Crystal & Space group & System & Functional & Remark & Result \\
\hline
C14H14CdO8 & P-1 & - & r2SCAN+rVV10 & - & elastic constant (C11) 46.7 GPa; elastic constant (C12) 15.8 GPa; elastic constant (C13) 21.0 GPa; elastic constant (C22) 28.2 GPa; elastic constant (C23) 26.5 GPa; elastic constant (C33) 56.4 GPa \\
Fe2Zn & I41/amd & - & r²SCAN & - & electrons per atom (filled shells, Fe 3d) 6.8; band centre from the Fermi level (filled shells, Fe 3d) -2.58 eV; electrons per atom (filled shells, Zn 3d) 9.9; band centre from the Fermi level (filled shells, Zn 3d) -7.53 eV \\
Rb$_{2}$LiVO$_{4}$ & No. 36 & holes & r2SCAN + SOC & The holes are so heavy that they may hop rather than move in bands, which the calculation assumes & Seebeck coefficient at 900 K (doping 1e+18 per cm³) 838 μV/K; Seebeck coefficient at 900 K (doping 1e+19 per cm³) 639 μV/K; Seebeck coefficient at 900 K (doping 1e+20 per cm³) 441 μV/K; Seebeck coefficient at 900 K (doping 1e+21 per cm³) 242 μV/K \\
Na$_{5}$YW$_{4}$O$_{16}$ & No. 88 & - & r²SCAN & - & electron mass (in the ab plane) 4.4 m_e; electron mass (along c) 8.7 m_e \\
Co$_{4}$Al$_{3}$Si & No. 123 & - & GGA-PBEsol & - & resistivity at 300 K (a) 6.9 μΩ cm; resistivity at 300 K (c) 7.2 μΩ cm \\
AlIrBr$_{6}$ & No. 5 & temp. 600 K & r2SCAN+rVV10 & - & median speed (heat carriers along the best direction) 1.6 km/s; median lifetime (heat carriers along the best direction) 10 ps \\
ThMn$_{2}$GaSi & No. 107 & - & r²SCAN & - & largest atomic moment 3.56 μB; magnetisation 0.00 T; size of the spin polarisation at Fermi level 0.00 %; lead of parallel spins over the best other order -85.7 meV per magnetic atom \\
Ba2ZnGeO & P21/m & - & r2SCAN+rVV10 & - & mean on site force constant (Ba) 66 N/m; mean on site force constant (Zn) 108 N/m; mean on site force constant (Ge) 90 N/m; mean on site force constant (O) 67 N/m \\
Mo$_{6}$RuNi & No. 200 & - & GGA-PBEsol & without LO-TO splitting & highest zone-center phonon frequency 284 cm⁻¹ \\
Cu$_{2}$Ag$_{3}$Au$_{2}$ & No. 65 & - & r²SCAN & - & absorption of a small sphere in water (400 to 700 nm) 30 μm²/μm³; absorption of a small sphere in water (700 to 1350 nm) 1.6 μm²/μm³ \\
Cu$_{2}$HfSeS$_{2}$ & No. 12 & - & r2SCAN + SOC & - & valence spin splitting 0.00 meV; valence spin splitting coefficient α 0.00 eV Å; conduction spin splitting 0.00 meV; conduction spin splitting coefficient α 0.00 eV Å \\
Co$_{4}$AlSi$_{3}$ & No. 146 & - & r²SCAN & - & density 6.61 g/cm³; energy above competing phases 21 meV/atom; cohesive energy 5.04 eV/atom; states at Fermi level 0.30 per eV per atom \\